[r2SCAN+rVV10 and r2SCAN] MoTe2 [P-6m2]: hole–LO-phonon Fröhlich coupling α_h = 0.106, hole-polaron binding energy E_b = 3.3 meV, polaronic hole mass = 0.91 m0, averaged LO-phonon energy E_LO = 31 meV
[r2SCAN meta-GGA] horváthite-(Y) (NaY(CO₃)F₂): hole–LO-phonon Fröhlich coupling α_h = 16.1, averaged LO-phonon energy E_LO = 55 meV